First-principles data

r²SCAN run on (110)-oriented cesium tetrathioarsenate surface (I-43m) (remark: perhaps lowered by a distortion) finished: surface formation energy = 0.52 J m-2
GGA-PBEsol run on (100)-oriented TcKRb2O4 surface (I-4), film thickness 9.5 Å finished: surface formation energy = 0.35 J m-2
EAM (force field) run on Fe4Ni5 (I4/mmm), (100) surface, 15.0 Å film finished: surface formation energy = 2.00 J m-2
r2SCAN+U run on Ba2NiTeO6 (R-3m), (01-12) surface finished: surface formation energy = 0.82 J m-2